MnPd2Pt9 [P4/mmm], on the lattice of MnCo2Pt9 by HSE06 hybrid DFT => theoretical band-gap energy 0.00 eV
Sn4GeS4Se6 [Cm] by HSE06+D3(BJ) => theoretical band-gap energy 1.11 eV
Hf2TiSe3S3 [P1] by optB88-vdW => theoretical band-gap energy 0.36 eV
K2CaCeSe4 [P2/m] by HSE06 hybrid DFT => theoretical band-gap energy 1.78 eV